{"formula": "Hf4N5", "sg": "C2/m", "xc": "DFT (PBEsol)", "unit cell volume (Z = 2) [Å³]": 226.0}
{"formula": "BeIn₂SiN₄", "sg": "I4̄2m, no. 121", "xc": "DFT (PBEsol)", "unit cell volume [Å³]": 185.7, "number of atoms in the cell": 16, "volume per atom [Å³]": 11.61}
{"formula": "Ru2CoPdSi8", "sg": "P2/m", "xc": "PET-OMat-S (machine-learned potential)", "unit cell volume (Z = 1) [Å³]": 178.9}
{"formula": "HfSeTe", "sg": "Pm", "xc": "rVV10", "unit cell volume [Å³]": 347.1, "number of atoms in the cell": 12}
{"formula": "FePtNi", "sg": "P3m1, no. 156", "xc": "SevenNet-0 (machine-learned potential)", "unit cell volume (Z = 1) [Å³]": 38.47}
{"formula": "Al₄TeSeS₂", "sg": "P3m1, no. 156", "xc": "r2SCAN+D3(BJ)", "unit cell volume [Å³]": 197.8, "number of formula units Z": 1}
{"formula": "NaCuVO₄", "sg": "Cmcm, no. 63", "xc": "PET-OMat-S (machine-learned potential)", "unit cell volume [Å³]": 351.0, "number of formula units Z": 4}
{"formula": "KTaSiS₅", "sg": "P1̄, no. 2", "xc": "r2SCAN+rVV10", "unit cell volume [Å³]": 445.9, "number of atoms in the cell": 16}
{"formula": "AgGaSi₂P₄", "sg": "I4̄2m, no. 121", "xc": "HSE06+D3", "unit cell volume [Å³]": 301.8, "number of formula units Z": 2}
{"formula": "IrPd3Ge4", "sg": "Pm", "xc": "r2SCAN meta-GGA", "unit cell volume (Z = 1) [Å³]": 127.8}
{"formula": "YNbO₂(SeO₃)₂", "sg": "Cmce, no. 64", "xc": "r2SCAN meta-GGA", "unit cell volume (Z = 8) [Å³]": 1303}
{"formula": "HgMoN₂", "sg": "P6₃/mmc, no. 194", "xc": "r2SCAN+rVV10", "unit cell volume (Z = 2) [Å³]": 99.92, "volume per atom [Å³]": 12.49}
{"formula": "Sc₁₂Co₄Ru₃", "sg": "Immm, no. 71", "xc": "r2SCAN meta-GGA", "unit cell volume (38 atoms) [Å³]": 713.3, "volume per atom [Å³]": 18.77}
{"formula": "strontium nitride fluoride", "sg": "R3̄m, no. 166", "xc": "r2SCAN meta-GGA", "unit cell volume (hexagonal axes, Z = 3) [Å³]": 226.0, "volume per atom [Å³]": 18.83}
{"formula": "In3Ag5Se4", "sg": "Cm", "xc": "MACE-MPA-0 (machine-learned potential)", "unit cell volume (24 atoms) [Å³]": 616.6}
{"formula": "AsFCl₂", "sg": "Cm, no. 8", "xc": "HSE06+D3(BJ)", "remark": "doubtful: it relaxed to a cell whose proportions differ from the given one's by over 8%", "unit cell volume (Z = 2) [Å³]": 209.9}
{"formula": "PbNbO₃", "sg": "Pm3̄m, no. 221", "xc": "DFT-LDA", "unit cell volume (Z = 1) [Å³]": 64.89}
{"formula": "TiCrP", "sg": "P6̄2m, no. 189", "xc": "r2SCAN meta-GGA", "unit cell volume [Å³]": 113.9, "number of formula units Z": 3}
{"formula": "CaAs₃", "sg": "P1̄, no. 2", "xc": "r2SCAN meta-GGA", "unit cell volume (Z = 2) [Å³]": 187.4}
{"formula": "CaY₂S₂F₄", "sg": "I4/mmm, no. 139", "xc": "r2SCAN meta-GGA", "unit cell volume (18 atoms) [Å³]": 274.7, "volume per atom [Å³]": 15.26}
{"formula": "Mo₄AlGeC₂", "sg": "P6̄m2, no. 187", "xc": "vdW-DF3-opt2", "unit cell volume (Z = 1) [Å³]": 105.8}
{"formula": "La5Sb4Te", "sg": "Immm", "xc": "r2SCAN+rVV10", "unit cell volume (20 atoms) [Å³]": 692.2, "volume per atom [Å³]": 34.61}
{"formula": "In₃SbP₂", "sg": "I4̄m2, no. 119", "xc": "PET-OMat-S (machine-learned potential)", "unit cell volume (Z = 2) [Å³]": 355.1}
{"formula": "xenotime-type scandium arsenate", "xc": "DFT (PBEsol)", "unit cell volume [Å³]": 275.3, "number of atoms in the cell": 24}
{"formula": "Ta2Ti2GeSi", "sg": "P4mm", "xc": "HSEsol", "unit cell volume [Å³]": 92.57, "number of atoms in the cell": 6}
{"formula": "Sc₂WC₂", "sg": "C2/c, no. 15", "xc": "r2SCAN meta-GGA", "unit cell volume (20 atoms) [Å³]": 279.8}
{"formula": "YPtP", "sg": "P-6m2", "xc": "r2SCAN meta-GGA", "unit cell volume [Å³]": 57.06, "number of atoms in the cell": 3}
{"formula": "HfTiZn₂", "sg": "Fm3̄m, no. 225", "xc": "DFT (PBEsol)", "unit cell volume [Å³]": 258.0, "number of formula units Z": 4}
{"formula": "CdSn₂Se₃", "sg": "Immm, no. 71", "xc": "PET-OMat-S (machine-learned potential)", "unit cell volume (Z = 2) [Å³]": 318.5, "volume per atom [Å³]": 26.55}
{"formula": "K₂PdSe₂", "sg": "Immm, no. 71", "xc": "B3PW91", "unit cell volume (10 atoms) [Å³]": 278.5, "volume per atom [Å³]": 27.85}
{"formula": "CSi2O6", "sg": "C222", "xc": "MACE-MPA-0 (machine-learned potential)", "unit cell volume (18 atoms) [Å³]": 212.9}
{"formula": "Na3CdH5", "sg": "I4/mcm", "xc": "DFT (PBEsol)", "unit cell volume [Å³]": 484.9, "number of atoms in the cell": 36, "volume per atom [Å³]": 13.47}